Simulation summary

Within r2SCAN+rVV10, Sr$_2$MgRh intermetallic in No. 160 is found to have an out-of-plane distance between a layer's outermost nuclei of 4.01 Å, a relaxation strain of the exfoliated layer of 0.6 %, a basal spacing of the crystal of 7.94 Å and a shortest distance between atoms in adjacent layers of 4.61 Å.